Simulation summary

compound, symmetry, functional, K0 [GPa], experimental value
TiReSSe3, "P3m1, No. 156", rVV10, 41, -
orthorhombic-I ZrO2, -, r2SCAN, 209, bulk modulus = 290 GPa (OI)
Ca3AlAs3 (calcium aluminum arsenide), "Pnma, No. 62", r2SCAN, 50, -
intermetallic Ti2Pd2Sn, "R-3m, No. 166", r2SCAN, 146, -